Computed values

PBE run on Cu2Sb (P4/nmm) finished: density of states within about 0.2 eV of the Fermi energy = 0.315 states/eV per atom
LDA run on tantalum disulfide, 2D sheet, double layer, interlayer rotation 180°, S at the Ta top site finished: density of states within about 0.2 eV of the Fermi energy = 0.737 states/eV per atom, bilayer E_bind per unit area = 0.232 J m-2
revPBE run on HfWS₂Te₂ (No. 187), biaxially strained by -2% in the (0001) plane finished: density of states within about 0.2 eV of the Fermi energy = 0.559 states/eV per atom
optB88-vdW run on hexagonal close-packed lutetium finished: density of states within about 0.2 eV of the Fermi energy = 1.684 states/eV per atom, mean Fermi speed = 3.058 10⁵ m/s
RPBE run on Al₂Li₃ (No. 166) finished: density of states within about 0.2 eV of the Fermi energy = 0.201 states/eV per atom
PBEsol run on MoCoSi₄ (No. 123) finished: density of states within about 0.2 eV of the Fermi energy = 0.229 states/eV per atom, G_VRH = 132.4 GPa, aggregate Young's modulus Y (VRH) = 327.3 GPa, elastic modulus C11 = 340.0 GPa, elastic modulus C12 = 140.0 GPa, elastic modulus C13 = 103.1 GPa
PBE run on A15 PtV₃ finished: density of states within about 0.2 eV of the Fermi energy = 1.373 states/eV per atom
LDA run on VTaSe₅ (No. 107), P = 6 GPa finished: density of states within about 0.2 eV of the Fermi energy = 0.574 states/eV per atom
PBE run on AuIr (No. 221) finished: density of states within about 0.2 eV of the Fermi energy = 1.632 states/eV per atom, mean Fermi speed = 3.513 10⁵ m/s
PBEsol run on SnKP (No. 194) finished: density of states within about 0.2 eV of the Fermi energy = 0.544 states/eV per atom
WC run on CuNiMn₂ (No. 160) finished: density of states within about 0.2 eV of the Fermi energy = 1.228 states/eV per atom, mean Fermi speed = 2.435 10⁵ m/s
PBEsol run on yttrium diboride (No. 191), in the LuB₂ lattice finished: density of states within about 0.2 eV of the Fermi energy = 0.349 states/eV per atom, mean Fermi speed = 5.558 10⁵ m/s, Drude plasma energy ħω_p averaged over directions = 5.367 eV, ab-plane unscreened plasma frequency = 5.619 eV, c-axis unscreened plasma energy = 4.825 eV, directionally averaged resistivity–mean free path product = 10.94 10⁻¹⁶ Ω m²
PBEsol run on RuWGe₂ (No. 225) finished: density of states within about 0.2 eV of the Fermi energy = 1.112 states/eV per atom, mean Fermi speed = 3.559 10⁵ m/s, G_VRH = 47.06 GPa, aggregate Young's modulus Y (VRH) = 132.0 GPa, elastic modulus C11 = 332.7 GPa, elastic modulus C12 = 170.2 GPa
PBE run on Td-tungsten ditelluride, 2D sheet, number of layers: 2 finished: density of states within about 0.2 eV of the Fermi energy = 0.193 states/eV per atom
WC run on Nb₄CN₂ (No. 139) finished: density of states within about 0.2 eV of the Fermi energy = 0.474 states/eV per atom
r2SCAN run on InBP₂ (No. 166) finished: density of states within about 0.2 eV of the Fermi energy = 0.356 states/eV per atom, mean Fermi speed = 9.541 10⁵ m/s, Drude plasma energy ħω_p averaged over directions = 8.407 eV, ab-plane unscreened plasma frequency = 8.164 eV, c-axis unscreened plasma energy = 8.872 eV, directionally averaged resistivity–mean free path product = 7.917 10⁻¹⁶ Ω m²